- rhombohedral BiCoSe2 (R-3m, No. 166): DFT-r2SCAN formation energy -0.3 eV per atom
- Na2PbMnBr6 (R3): r2SCAN+U+rVV10 energy above hull 39 meV/atom, density 4.41 g/cm³, formation energy with spin-orbit coupling -1.344 eV/atom
- AgCuGa2 (I-4m2): DFT-HSE06 theoretical band gap 0.0 eV
- Al0.625Ga0.375N/Al0.5625Ga0.4375N on GaN(0001): HSE06+SOC (remark: this method failed a lab check: barrier for holes) hole barrier from the first layer into the second 0.00459 eV
- Fe3Zn4 (I4/mmm): DFT-r2SCAN colour CIELAB (L*) 79, colour CIELAB (a*) 2, colour CIELAB (b*) 6, colour CIELAB (C*) 6
- C11H9N5O8 (Cc): r2SCAN+SOC valence spin splitting 0.00 meV, conduction spin splitting 0.00 meV
- orthorhombic Ag7ZnGa2Sn2 (Cmmm, No. 65): DFT-r2SCAN theoretical band gap with spin-orbit coupling 0.00 eV
- tetragonal NaBiCu2O4 (P4/nmm, No. 129): DFT-r2SCAN volume 14 Å³ per atom
- rhombohedral HgIn4P4S (R3m, No. 160), at 300 K: r2SCAN+rVV10 lattice thermal conductivity 4.7 W/(m K), isotopically pure lattice thermal conductivity 4.7 W/(m K), lattice thermal conductivity in 100 nm grains 3.5 W/(m K), lattice thermal diffusivity 3.2 mm²/s, isochoric heat capacity 1.48 MJ/(m³ K), heat capacity weighted anharmonic linewidth percent of frequency 1.8
- orthorhombic La3Ag4Zn4 (Immm, No. 71): DFT-r2SCAN electrons per atom (filled shells, La 5d) 2.5, band centre from the Fermi level (filled shells, La 5d) -1.93 eV, electrons per atom (filled shells, La 4f) 0.2, band centre from the Fermi level (filled shells, La 4f) -1.42 eV, electrons per atom (filled shells, Ag 4d) 9.8, band centre from the Fermi level (filled shells, Ag 4d) -5.14 eV
- tetragonal YSc2Ag3 (P4/mmm, No. 123): DFT-r2SCAN volume 21 Å³ per atom
- rhombohedral Sc4Pd3Au (R-3m, No. 166): DFT-r2SCAN unscreened plasma energy of free electrons 5.72 eV, least unscreened plasma energy over polarisations 5.55 eV, lowest plasmon 11.08 eV, plasmonic quality −ε1/ε2 at 633 nm 0.98, sunlight absorbed by an opaque piece 37 %, daylight through a 10 nm film 62 %
- triclinic CaZrGeO5 (P-1, No. 2), substitutional N impurity at the O site, site 2i at 0.31 0.89 0.63: r2SCAN with HSE06 band edges (remark: further charges may be stable) emission width at 300 K (electron capture at charge 0) 0.76 eV
- tetragonal La2Sc2Sb2P (I4/mmm, No. 139): DFT-PBEsol volume 27 Å³ per atom
- monoclinic La2NiGaO6 (C2/m, No. 12): DFT-HSE06 theoretical widest gap near the Fermi level 1.098 eV, theoretical gap between filled and empty levels 1.098 eV, largest spin moment on one atom 0.932 μB
- LaZnAlGe2 (P3m1): DFT-r2SCAN reflectance (450 nm) 51 %, reflectance (550 nm) 48 %, reflectance (633 nm) 46 %, reflectance (650 nm) 46 %
- chalcopyrite MgGeP2, +1% biaxial strain in the (001) plane: DFT-HSE06 strain normal to the (001) plane -1.358 %
- Cu2MgSiSe4 (010) [Pmn2_1]/BiVO4 (11-1) [C2/c] stack: r2SCAN+rVV10 with HSE06 band edges valence offset (film less substrate) 1.53 eV, conduction offset (film less substrate) 0.503 eV
- I4/mcm Ta2Ni(211) on Fm-3m LiH(100): r2SCAN+rVV10 (remark: this method failed a lab check: work of separation) work of separation 1.73 J/m²
- tetragonal Sr2Pt7AlAs3 (I-4m2, No. 119): DFT-r2SCAN mean Bader charge (Sr) 1.43 e, mean Bader charge (Pt) -0.67 e, mean Bader charge (Al) 2.09 e, mean Bader charge (As) -0.09 e
- hexagonal Zr3PdAu2Zn3 (P-62m, No. 189): vdW-DF3-opt1 (remark: doubtful: it includes the strain energy of another functional's geometry) formation energy -0.5 eV per atom
- trigonal YAlTeO6 (P-31c, No. 163), substitutional Cr impurity at the Te site, in the growth that favours it most: r2SCAN with HSE06 band edges (remark: further charges may be stable) formation energy with Fermi level at valence band top (charge 0) 2.34 eV, formation energy with Fermi level at valence band top (charge -1) 4.77 eV, formation energy with Fermi level at valence band top (charge -2) 7.98 eV, formation energy with Fermi level at valence band top (charge -3) 12.24 eV, formation energy with Fermi level at valence band top (charge -4) 17.66 eV
- tetragonal BaY2O2 (I4/mmm, No. 139): HISS lowest optical phonon at the zone centre (negative if imaginary) 36.08 cm⁻¹
- ScAuO2 (P63/mmc), -1% biaxial strain in the (0001) plane: DFT-PBEsol lowest optical phonon at the zone centre (negative if imaginary) 47.09 cm⁻¹, mean lattice thermal conductivity at 300 K 11.79 W/(m K), lattice thermal conductivity across the c axis at 300 K 10.72 W/(m K), lattice thermal conductivity along the c axis at 300 K 13.92 W/(m K), mean lattice thermal conductivity at 300 K with a single isotope of each element 11.79 W/(m K)
- amorphous Ta0.9Si0.1O2.45 on 4H-SiC: r2SCAN with hybrid band edges (remark: a learned potential made the glass) hole barrier 2.338 eV
- tetragonal CaZrNb2O8 (I-4m2, No. 119): DFT-HSE06 theoretical band gap 4.8 eV
- Y2TiRh4Ge3 (P-4m2): DFT-r2SCAN volume 18 Å³ per atom
- V2Rh3 (Immm): DFT-r2SCAN colour CIELAB (L*) 87, colour CIELAB (a*) -2, colour CIELAB (b*) -1, colour CIELAB (C*) 2
- AgZnNiF6 (C2/c): r2SCAN+U electron mass (at 25° from [101]) 1.3 m_e, electron mass (at 8° from [10−1]) 4.0 m_e, electron mass (along b) 10 m_e
- monoclinic Sr3W2O9 (C2/c, No. 15), conduction electrons: HSE06+SOC Seebeck coefficient at 300 K (doping 1e+18 per cm³) -521 μV/K, Seebeck coefficient at 300 K (doping 1e+19 per cm³) -325 μV/K, Seebeck coefficient at 300 K (doping 1e+20 per cm³) -147 μV/K, Seebeck coefficient at 300 K (doping 1e+21 per cm³) -49 μV/K
- orthorhombic MgZnPtO4 (Imma, No. 74): DFT-r2SCAN electron density of states mass 0.49 m_e, effective density of conduction states at 300 K 8.6e+18 per cm³, distance to the next conduction band 0.95 eV, hole mass 1.8 m_e, hole density of states mass 1.8 m_e, effective density of valence states at 300 K 6e+19 per cm³
- trigonal CaPb2Te3 (P-3m1, No. 164): SCAN+rVV10 formation energy -0.8 eV per atom